Formula	Symmetry	Case	Functional	Result
monoclinic Pt3Si	-	(100) in-plane biaxial strain of -2%	GGA-PBEsol	density of states within about 0.2 eV of the Fermi level 0.238 states/eV per atom; energy relative to the unstrained cell 12.17 meV/atom; mean in-plane stress, positive in tension -6.538 GPa
LaAu2Zn3	P6/mmm	on the lattice of LaRh2Zn3	SOGGA	density of states within about 0.2 eV of the Fermi level 0.514 states/eV per atom
Bi2MgSn2	Cmc2_1	-	HSE	density of states within about 0.2 eV of the Fermi level 0.284 states/eV per atom
IrNb4Ti4	I4/mmm	(100) face, d_slab = 9.6 Å	LDA	density of states within about 0.2 eV of the Fermi level 1.179 states/eV per atom